UFe2P2 in I4/mmm, No. 139; r2SCAN meta-GGA; ⟨q_Bader⟩(U): 1.52 e; ⟨q_Bader⟩(Fe): 0.17 e; ⟨q_Bader⟩(P): -0.94 e
RbNaZrCl6 in P-31c; r2SCAN+rVV10; ⟨q_Bader⟩(Rb): 0.89 e; ⟨q_Bader⟩(Na): 0.88 e; ⟨q_Bader⟩(Zr): 2.47 e; ⟨q_Bader⟩(Cl): -0.71 e
V2NiAl in P4/mmm, No. 123; r2SCAN meta-GGA; ⟨q_Bader⟩(V): 0.46 e; ⟨q_Bader⟩(Ni): -1.70 e; ⟨q_Bader⟩(Al): 0.78 e
Hf3Ti2Zn in Cmmm, No. 65; r2SCAN meta-GGA; ⟨q_Bader⟩(Hf): 0.20 e; ⟨q_Bader⟩(Ti): 0.37 e; ⟨q_Bader⟩(Zn): -1.35 e
C14H11N5 in P-1, No. 2; r2SCAN+rVV10; ⟨q_Bader⟩(C): 0.40 e; ⟨q_Bader⟩(H): 0.08 e; ⟨q_Bader⟩(N): -1.29 e
ordered Ag7Sn0.5Ge0.5 in Amm2, No. 38; r2SCAN meta-GGA; ⟨q_Bader⟩(Ag): -0.02 e; ⟨q_Bader⟩(Sn): 0.32 e; ⟨q_Bader⟩(Ge): -0.08 e
HfPd4In3 in I4/mmm, No. 139; r2SCAN meta-GGA; ⟨q_Bader⟩(Hf): 1.76 e; ⟨q_Bader⟩(Pd): -0.82 e; ⟨q_Bader⟩(In): 0.51 e
orthorhombic lanthanum orthoferrite in Pnma, No. 62; r2SCAN+U; ⟨q_Bader⟩(La): 2.15 e; ⟨q_Bader⟩(Fe): 1.89 e; ⟨q_Bader⟩(O): -1.35 e
Ta3Nb3Au in P-1, No. 2; r2SCAN meta-GGA; ⟨q_Bader⟩(Ta): 0.26 e; ⟨q_Bader⟩(Nb): 0.23 e; ⟨q_Bader⟩(Au): -1.48 e
La3Mg3Zn8 in Immm, No. 71; r2SCAN meta-GGA; ⟨q_Bader⟩(La): 1.34 e; ⟨q_Bader⟩(Zn): -0.86 e
PdRhIrO6 in P-31c, No. 163; r2SCAN meta-GGA; ⟨q_Bader⟩(Pd): 1.39 e; ⟨q_Bader⟩(Rh): 1.63 e; ⟨q_Bader⟩(Ir): 2.04 e; ⟨q_Bader⟩(O): -0.84 e
OsOCl4 in P21/c; r2SCAN+rVV10; ⟨q_Bader⟩(Os): 1.93 e; ⟨q_Bader⟩(O): -0.56 e; ⟨q_Bader⟩(Cl): -0.34 e
Co2Ta2O7 in C2/m, No. 12; r2SCAN+U; ⟨q_Bader⟩(Co): 1.46 e; ⟨q_Bader⟩(Ta): 2.93 e; ⟨q_Bader⟩(O): -1.25 e
C17H13NO3 in P-1, No. 2; r2SCAN+rVV10; ⟨q_Bader⟩(C): 0.24 e; ⟨q_Bader⟩(H): 0.07 e; ⟨q_Bader⟩(O): -1.19 e; ⟨q_Bader⟩(N): -1.33 e
ordered Ba0.5Ca0.5Pd in Amm2, No. 38; r2SCAN meta-GGA; ⟨q_Bader⟩(Ba): 1.11 e; ⟨q_Bader⟩(Ca): 1.35 e; ⟨q_Bader⟩(Pd): -1.23 e
Ta2PtAl in Immm; r2SCAN meta-GGA; ⟨q_Bader⟩(Ta): 0.54 e; ⟨q_Bader⟩(Pt): -2.29 e; ⟨q_Bader⟩(Al): 1.22 e
Sr3Ga2Sn2 in Immm, No. 71; r2SCAN meta-GGA; ⟨q_Bader⟩(Sr): 1.35 e; ⟨q_Bader⟩(Ga): -0.65 e; ⟨q_Bader⟩(Sn): -1.37 e
ordered K0.5Na0.5AlBr4 in R-3, No. 148; r2SCAN+rVV10; ⟨q_Bader⟩(K): 0.90 e; ⟨q_Bader⟩(Na): 0.88 e; ⟨q_Bader⟩(Al): 2.36 e; ⟨q_Bader⟩(Br): -0.81 e
In8Ga2Sn in C2/m, No. 12; r2SCAN meta-GGA; ⟨q_Bader⟩(In): 0.06 e; ⟨q_Bader⟩(Ga): -0.19 e; ⟨q_Bader⟩(Sn): -0.13 e
TaMn2Pt9 in P4/mmm, No. 123; r2SCAN meta-GGA; ⟨q_Bader⟩(Ta): 1.88 e; ⟨q_Bader⟩(Mn): 1.11 e; ⟨q_Bader⟩(Pt): -0.46 e
TlSrMnBr5 in C2/c, No. 15; r2SCAN+U+rVV10; ⟨q_Bader⟩(Tl): 0.74 e; ⟨q_Bader⟩(Sr): 1.59 e; ⟨q_Bader⟩(Mn): 1.32 e; ⟨q_Bader⟩(Br): -0.73 e
KPbMnCl5 in C2/c, No. 15; r2SCAN+U+rVV10; ⟨q_Bader⟩(K): 0.88 e; ⟨q_Bader⟩(Pb): 1.35 e; ⟨q_Bader⟩(Mn): 1.42 e; ⟨q_Bader⟩(Cl): -0.73 e
pyrite-type rhodium diselenide; r2SCAN meta-GGA; ⟨q_Bader⟩(Rh): 0.25 e; ⟨q_Bader⟩(Se): -0.12 e
CsGaSe3 in P21/c; r2SCAN+rVV10; ⟨q_Bader⟩(Cs): 0.82 e; ⟨q_Bader⟩(Ga): 1.05 e; ⟨q_Bader⟩(Se): -0.63 e
Ag2SnAsS4 in P1, No. 1; r2SCAN meta-GGA; ⟨q_Bader⟩(Ag): 0.48 e; ⟨q_Bader⟩(Sn): 1.21 e; ⟨q_Bader⟩(As): 0.86 e; ⟨q_Bader⟩(S): -0.76 e
LaMg6Ni6 in Immm, No. 71; r2SCAN meta-GGA; ⟨q_Bader⟩(La): 1.06 e; ⟨q_Bader⟩(Mg): 1.41 e; ⟨q_Bader⟩(Ni): -1.59 e
VNi9Zn2 in P4/mmm; r2SCAN meta-GGA; ⟨q_Bader⟩(V): 1.17 e; ⟨q_Bader⟩(Ni): -0.20 e; ⟨q_Bader⟩(Zn): 0.31 e
La6GaSb2 in P-62m, No. 189; r2SCAN+rVV10; ⟨q_Bader⟩(La): 0.93 e; ⟨q_Bader⟩(Ga): -1.90 e; ⟨q_Bader⟩(Sb): -1.86 e
CsLiTiCl6 in P312, No. 149; r2SCAN+rVV10; ⟨q_Bader⟩(Cs): 0.90 e; ⟨q_Bader⟩(Li): 0.91 e; ⟨q_Bader⟩(Ti): 2.13 e; ⟨q_Bader⟩(Cl): -0.66 e
CaZnOSe in Cmc2_1, No. 36; r2SCAN meta-GGA; ⟨q_Bader⟩(Ca): 1.55 e; ⟨q_Bader⟩(Zn): 1.05 e; ⟨q_Bader⟩(O): -1.37 e; ⟨q_Bader⟩(Se): -1.24 e
Gd5Pd2O12 in C2/m; r2SCAN meta-GGA; ⟨q_Bader⟩(Gd): 2.18 e; ⟨q_Bader⟩(Pd): 1.55 e; ⟨q_Bader⟩(O): -1.16 e
Li2O2 in Pnma; r2SCAN meta-GGA; ⟨q_Bader⟩(Li): 0.89 e; ⟨q_Bader⟩(O): -0.89 e